trigonal TaNbC2 (space group P-3m1)
functional: PET-OMAD-S (machine-learned potential)
entropy at 298.15 K: 77.52 J/(mol K)

RhPSe (space group P213)
functional: a learned potential, quasi-harmonic to first order, at constant pressure, on a structure that the potential relaxed and DFT didn't
heat capacity at constant pressure at 300 K by a learned potential: 65.4 J/(mol K)